Computed values

Task: estimate the r2SCAN result for Ca2LaZn2Ga2 [R-3m].
Answer: electrons per atom (filled shells, Ga 4s) 1.4, band centre from the Fermi level (filled shells, Ga 4s) -6.28 eV, electrons per atom (filled shells, Ga 4p) 3.3 and band centre from the Fermi level (filled shells, Ga 4p) -1.75 eV

Q: What does r2SCAN give for ScIr2SiB [I4mm]?
A: The colour CIELAB (L*) is 75, the colour CIELAB (a*) is -2, the colour CIELAB (b*) is 3 and the colour CIELAB (C*) is 3.